DFT results

* Zn3Sb6SeS2 (space group Cm): rVV10 (remark: doubtful: it relaxed to a cell whose proportions differ from the given one's by over 8%) unit cell volume 697.3 Å³, number of atoms in the cell 24
* InKSnTe$_4$ (space group I222, orthorhombic): r2SCAN+rVV10 conventional cell volume 536.2 Å³, number of atoms in the cell 14
* S$_2$Se$_3$TeZr$_3$ (space group Cm, monoclinic): r2SCAN+D3(BJ) unit cell volume 466.2 Å³, number of atoms in the cell 18
* B2 AuMg: DFT (PBE) unit cell volume 36.12 Å³, number of atoms in the cell 2, volume per atom 18.06 Å³
* FePdNiPt (space group P4/mmm): EAM (force field) unit cell volume (8 atoms) 104.3 Å³
* Ca$_3$PtSr (space group I4mm, tetragonal): DFT (r2SCAN) cell volume V (Z = 2) 382.2 Å³
* CoRu$_{48}$W$_{15}$ (space group Fmm2, orthorhombic): DFT (r2SCAN) unit cell volume (256 atoms) 3579 Å³
* Al$_2$F$_7$Li (space group C2/c, monoclinic): DFT (r2SCAN) unit cell volume (40 atoms) 396.0 Å³
* Ga2Al2As3Sb (space group R3m): DFT (PBEsol) conventional cell volume (hexagonal axes) 582.0 Å³, number of formula units Z 3
* BaUTiO6 (space group P21/c): DFT (r2SCAN) unit cell volume (36 atoms) 556.9 Å³
* Rb2NaZnAs2 (space group Ibam): r2SCAN+rVV10 unit cell volume (Z = 4) 686.4 Å³
* LiMgB (space group Pnma): DFT (r2SCAN) volume of the conventional unit cell 178.1 Å³, number of atoms in the cell 12
* α-cristobalite GeO$_2$ (space group P4$_1$2$_1$2, tetragonal): DFT (PBE) cell volume V (Z = 4) 189.8 Å³
* Y4TeS5 (space group C2): r2SCAN+rVV10 volume of the unit cell 533.2 Å³, number of formula units Z 2, volume per atom 26.66 Å³
* AsBiGaIn (space group Pmm2, orthorhombic): DFT (PBEsol) volume of the unit cell 119.3 Å³, number of atoms in the cell 4, volume per atom 29.82 Å³
* As$_2$S$_{11}$Si$_4$ (space group C2, monoclinic): DFT (r2SCAN) cell volume V 1396 Å³, number of formula units Z 2
* Ga$_6$InN$_4$Sb$_3$ (space group Cm, monoclinic): PET-OMat-S (machine-learned potential) volume of the unit cell 531.7 Å³, number of formula units Z 2, volume per atom 18.99 Å³
* ordered Cs$_{0.5}$K$_{0.5}$SrBi (space group P4mm, tetragonal): hybrid DFT (HSE06) cell volume V (6 atoms) 292.0 Å³
* β-Mg$_2$Si: DFT (PBEsol) conventional cell volume (12 atoms) 253.0 Å³
* As$_2$W (space group I4/mmm, tetragonal): DFT (PBE) unit-cell volume (Z = 2) 113.6 Å³
* RaPbSe₂ (space group R3̄m): SOGGA cell volume (hexagonal axes) 393.3 Å³, number of formula units Z 3
* HfMnB (space group P-62m): MACE-MPA-0 (machine-learned potential) unit cell volume 108.3 Å³, number of formula units Z 3
* Au$_2$BaTe$_2$ (space group P$\bar{3}$m1, trigonal): rev-vdW-DF2 unit-cell volume (Z = 1) 156.0 Å³
* Cr$_2$O$_5$P (space group C2/c, monoclinic): r2SCAN+U+rVV10 cell volume V (Z = 4) 354.9 Å³, volume per atom 11.09 Å³
* cubic Sc2O3 (space group Ia-3): revPBE volume of the conventional unit cell 987.2 Å³, number of atoms in the cell 80
* Ag$_{20}$Co$_{27}$Ge$_{25}$Si (space group P$\bar{6}$2m, hexagonal): DFT (r2SCAN) volume of the unit cell (Z = 1) 1065 Å³, volume per atom 14.59 Å³
* GeSi$_{11}$ (space group Cm, monoclinic): GFN1-xTB (tight binding) volume of the conventional unit cell 532.0 Å³, number of atoms in the cell 24
* β-LiAl (space group Fd-3m): MS2 unit cell volume (Z = 8) 253.2 Å³
* FH$_4$N-I: DFT (PBE) volume of the conventional unit cell (12 atoms) 124.2 Å³
* Al$_2$BrClS$_2$ (space group Cm, monoclinic): r2SCAN+D3(BJ) cell volume V 300.1 Å³, number of formula units Z 2, volume per atom 25.01 Å³
* B$_2$In$_2$TiV$_3$ (space group P3m1, trigonal): DFT (r2SCAN) unit cell volume (8 atoms) 115.7 Å³
* Pd6InO8 (space group Fm-3m): DFT (r2SCAN) volume of the unit cell 862.8 Å³, number of formula units Z 4